Simulation summary

Y3ZnPO3F2 [R-3m] was studied in G0W0@r²SCAN (with r²SCAN's spin-orbit coupling added), where its computed minimum direct gap minus fundamental gap from G0W0 with spin-orbit coupling equals 0.00 eV.